DFT results

crystal, space group, theory, shear modulus [GPa], Young's modulus [GPa]
MnAlO(PO4), C2/m, r2SCAN, 50, 126